First-principles data

Compound	Symmetry	Method	Unit cell volume [Å³]	Number of formula units Z
Sc2TaNbO8	I-4	PBEsol	257.8	2